{"formula": "Zn2HgSe2Te", "sg": "Cm", "case": "+0.75% shear strain between [100] and [010]", "xc": "r²SCAN", "softest optical mode frequency at q = 0 (negative if unstable) [cm⁻¹]": 21.38}
{"formula": "Fe₂CoPtNi₂ intermetallic", "sg": "P4mm", "xc": "PET-OMat-S (machine-learned potential)", "softest optical mode frequency at q = 0 (negative if unstable) [cm⁻¹]": 75.27}
{"formula": "Zr₂Ir intermetallic", "sg": "I4/mcm", "xc": "PET-MAD-S 1.6 (machine-learned potential)", "softest optical mode frequency at q = 0 (negative if unstable) [cm⁻¹]": 67.41}
{"formula": "γ-InSe", "sg": "R3m", "case": "-1.2% biaxial strain in the (0001) plane", "xc": "rev-vdW-DF2", "softest optical mode frequency at q = 0 (negative if unstable) [cm⁻¹]": 37.88}
{"formula": "NbTa₂AsSb₂", "sg": "Amm2", "xc": "PET-OMAD-S (machine-learned potential)", "softest optical mode frequency at q = 0 (negative if unstable) [cm⁻¹]": 99.00}
{"formula": "scandium titanium boride (Sc₂TiB₆)", "sg": "P6/mmm", "xc": "PET-OMAD-S (machine-learned potential)", "softest optical mode frequency at q = 0 (negative if unstable) [cm⁻¹]": 295.3}
{"formula": "ZnCd₂MgSO₃", "sg": "Pm", "case": "under uniaxial strain of +0.8% in the [010] direction", "xc": "r²SCAN", "softest optical mode frequency at q = 0 (negative if unstable) [cm⁻¹]": 64.20}
{"formula": "strontium magnesium antimonide (Sr₂MgSb₂)", "sg": "Cmc2₁", "case": "under uniaxial strain of -2.4% in the [001] direction", "xc": "r²SCAN", "softest optical mode frequency at q = 0 (negative if unstable) [cm⁻¹]": 61.97}
{"formula": "In2Sc3N5", "sg": "R3m", "xc": "r²SCAN", "softest optical mode frequency at q = 0 (negative if unstable) [cm⁻¹]": 53.84, "orientationally averaged electronic relative permittivity ε_r,∞": 6.324, "n_avg (long-wavelength limit, mean over directions)": 2.515}
{"formula": "ordered Mg₀.₅Zn₀.₅S", "sg": "I4̄2d", "xc": "r²SCAN", "softest optical mode frequency at q = 0 (negative if unstable) [cm⁻¹]": 102.7, "orientationally averaged electronic relative permittivity ε_r,∞": 4.507, "n_avg (long-wavelength limit, mean over directions)": 2.123, "signed birefringence (n_ε − n_ω)": 0.015}
{"formula": "Pd₂AuCu intermetallic", "sg": "P4/mmm", "xc": "EAM (force field)", "softest optical mode frequency at q = 0 (negative if unstable) [cm⁻¹]": 109.2}
{"formula": "radium barium oxide (Ra₃BaO₄)", "sg": "Cmmm", "xc": "r²SCAN", "softest optical mode frequency at q = 0 (negative if unstable) [cm⁻¹]": 40.61, "orientationally averaged electronic relative permittivity ε_r,∞": 3.926, "n_avg (long-wavelength limit, mean over directions)": 1.982}
{"formula": "TaTiNbAu intermetallic", "sg": "P4mm", "xc": "SOGGA11", "softest optical mode frequency at q = 0 (negative if unstable) [cm⁻¹]": 87.86}
{"formula": "Ga₂In₅As₃P₄", "sg": "R3m", "xc": "r²SCAN", "softest optical mode frequency at q = 0 (negative if unstable) [cm⁻¹]": 29.69, "average lattice thermal conductivity at room temperature [W/m·K]": 19.03, "κ_ph(300 K) perpendicular to the c axis [W/m·K]": 20.79, "mean κ_lat of the monoisotopic crystal at room temperature [W/m·K]": 19.15}
{"formula": "TaAu₆Al intermetallic", "sg": "P4/mmm", "xc": "PET-OMat-S (machine-learned potential)", "softest optical mode frequency at q = 0 (negative if unstable) [cm⁻¹]": -45.13}
{"formula": "LaCo₄Al₃ intermetallic", "sg": "R3̄m", "xc": "GGA-PBEsol", "softest optical mode frequency at q = 0 (negative if unstable) [cm⁻¹]": 90.33}
{"formula": "PbSc2GeO6", "sg": "R3", "case": "on the lattice of PbSc2SnO6", "xc": "MACE-MPA-0 (machine-learned potential)", "softest optical mode frequency at q = 0 (negative if unstable) [cm⁻¹]": 59.44}